AgCaSb(013) slab (#62) by r²SCAN+rVV10 -> surface formation energy 0.86 J m-2
FeO6RuSr2(11-1) slab (#12) by r2SCAN meta-GGA (remark: may be polar) -> surface formation energy 1.25 J m-2
AlCu2Se2Te(110) slab (#36), t_film = 11.9 Å by r²SCAN+D3(BJ) -> surface formation energy 0.61 J m-2
Sc2CuAu3 (P4mm), (110) surface, ending in Sc2CuAu3 over Sc2CuAu3 by r2SCAN meta-GGA -> surface formation energy 1.23 J m-2
Al4Cu9Sr(20-25) slab (#161) by r2SCAN meta-GGA -> surface formation energy 1.47 J m-2
CoGa2Zr(001) slab (#63), t_film = 9.5 Å by HSE06 hybrid DFT (remark: doubtful: it includes the strain energy of another functional's geometry) -> surface formation energy 2.02 J m-2
CuNb2Ti(001) slab (#129) by r2SCAN meta-GGA -> surface formation energy 2.08 J m-2
BiInTe2 (R-3m), (10-11) surface, ending in half a plane of In over Te by r²SCAN+rVV10 -> surface formation energy 0.44 J m-2